Crystal & Symmetry & System & Theory & Result \\
\hline
BaNi2TiO6 & C2/m & - & r2SCAN+U & largest local moment 1.71 Bohr magnetons; saturation magnetization 0.00 T; unsigned degree of spin polarisation at E_F 99 %; energy change from FM to the most stable non-FM ordering -40 meV per magnetic atom \\
Hf2PdZn3 & P6/mmm & - & r²SCAN & ρ × λ (worst axis) 20.9 ×10⁻¹⁶ Ω m² \\
Ti6InSb & Amm2 & - & r²SCAN & 5s-projected electron count per Sb site in the occupied bands 1.5; E_F-referenced center of mass of the occupied Sb 5s partial DOS -10.67 eV; 5p-projected electron count per Sb site in the occupied bands 3.8; E_F-referenced center of mass of the occupied Sb 5p partial DOS -4.07 eV \\
LiSmCu2P2 & P-3m1 & electrons in the conduction band & HSE & S (300 K, doping 1e+18 cm⁻³) -9 μV K⁻¹; S (300 K, doping 1e+19 cm⁻³) -9 μV K⁻¹; S (300 K, doping 1e+20 cm⁻³) -10 μV K⁻¹; S (300 K, doping 1e+21 cm⁻³) -15 μV K⁻¹ \\
Sc4GeSiN2 & P-6m2 & - & r²SCAN & elastic constant C11 240 GPa; elastic constant C12 68.4 GPa; elastic constant C13 78.3 GPa; elastic constant C33 268 GPa; elastic constant C44 98.7 GPa \\
LiZnSH & R-3m & - & GGA-PBEsol & bulk modulus B 42 GPa \\
FeOsSi2 & P21 & - & r²SCAN & enthalpy of formation -0.32 eV atom⁻¹ \\
CrMnB & Fddd & - & r²SCAN & relative change in magnetic moment per unit volumetric strain, (dM/M)/(dV/V) 2.59; bulk modulus of elasticity 216 GPa \\